Calculated properties

Task: estimate the r2SCAN+U result for Y2FeSbO7 (Imma).
Answer: elastic constant C11 318 GPa, elastic constant C12 130 GPa, elastic constant C13 114 GPa, elastic constant C22 327 GPa, elastic constant C23 112 GPa and elastic constant C33 331 GPa

Task: estimate the r²SCAN result for ErReB4 (Pbam).
Answer: elastic constant C11 526 GPa, elastic constant C12 113 GPa, elastic constant C13 110 GPa, elastic constant C22 526 GPa, elastic constant C23 115 GPa and elastic constant C33 485 GPa

Q: What does r²SCAN give for CuInS2 (P3m1)?
A: The elastic constant C11 is 101 GPa, the elastic constant C12 is 56.6 GPa, the elastic constant C13 is 40.5 GPa, the elastic constant C33 is 132 GPa, the elastic constant C44 is 13.8 GPa and the elastic constant C14 is 0.2 GPa.

Task: estimate the r2SCAN+rVV10 result for La6Sb3TeSe2 (C2/m).
Answer: elastic constant C44 67.3 GPa, elastic constant C55 27.2 GPa, elastic constant C66 23.8 GPa, elastic constant C15 20.8 GPa, elastic constant C25 -10.3 GPa and elastic constant C35 -8.0 GPa

Q: What does r²SCAN give for Mg2Ni3As (R-3m)?
A: The elastic constant C11 is 222 GPa, the elastic constant C12 is 74.0 GPa, the elastic constant C13 is 80.7 GPa, the elastic constant C33 is 278 GPa, the elastic constant C44 is 61.5 GPa and the elastic constant C14 is 9.8 GPa.

Q: What does r2SCAN+rVV10 give for CH4FMgNa3O7P2 (P2_1/m)?
A: The elastic constant C11 is 70.6 GPa, the elastic constant C12 is 29.1 GPa, the elastic constant C13 is 40.6 GPa, the elastic constant C22 is 119 GPa, the elastic constant C23 is 39.4 GPa and the elastic constant C33 is 105 GPa.

Q: What does r²SCAN give for CaY2Pt9 (R-3m)?
A: The elastic constant C11 is 276 GPa, the elastic constant C12 is 141 GPa, the elastic constant C13 is 123 GPa, the elastic constant C33 is 302 GPa, the elastic constant C44 is 38.5 GPa and the elastic constant C14 is 17.1 GPa.

Task: estimate the r2SCAN+U result for RaMnP2O7 (P-1).
Answer: elastic constant C45 4.9 GPa, elastic constant C46 1.9 GPa and elastic constant C56 -2.2 GPa

Q: What does r²SCAN give for γ-brass Cu9In4?
A: The elastic constant C11 is 193 GPa, the elastic constant C12 is 85.2 GPa and the elastic constant C44 is 55.0 GPa.

Task: estimate the r2SCAN+rVV10 result for C10H14MnN8O2 (P-1).
Answer: elastic constant C24 1.7 GPa, elastic constant C25 -4.2 GPa, elastic constant C26 -8.5 GPa, elastic constant C34 2.0 GPa, elastic constant C35 2.6 GPa and elastic constant C36 -1.3 GPa

Q: What does r²SCAN give for Dy3Rh3Ga8 (Immm)?
A: The elastic constant C44 is 51.6 GPa, the elastic constant C55 is 76.9 GPa and the elastic constant C66 is 56.8 GPa.

Q: What does r²SCAN give for Mg4AlB10 (P6/mmm)?
A: The elastic constant C11 is 490 GPa, the elastic constant C12 is 61.5 GPa, the elastic constant C13 is 17.1 GPa, the elastic constant C33 is 327 GPa and the elastic constant C44 is 66.7 GPa.

Q: What does r²SCAN give for La3CS2 (C2/c)?
A: The elastic constant C11 is 159 GPa, the elastic constant C12 is 38.8 GPa, the elastic constant C13 is 63.4 GPa, the elastic constant C22 is 151 GPa, the elastic constant C23 is 35.7 GPa and the elastic constant C33 is 161 GPa.

Task: estimate the r²SCAN result for Nb4NiRh4 (I4/mmm) (remark: elastically unstable).
Answer: elastic constant C11 248 GPa, elastic constant C12 258 GPa, elastic constant C13 200 GPa, elastic constant C33 293 GPa, elastic constant C44 112 GPa and elastic constant C66 84.7 GPa

Q: What does r2SCAN+rVV10 give for MnGa2Te3S (P1)?
A: The elastic constant C11 is 51.6 GPa, the elastic constant C12 is 24.7 GPa, the elastic constant C13 is 30.3 GPa, the elastic constant C22 is 51.5 GPa, the elastic constant C23 is 29.9 GPa and the elastic constant C33 is 52.7 GPa.

Q: What does r²SCAN give for CrNpOS2 (C2/m)?
A: The elastic constant C46 is 1.1 GPa.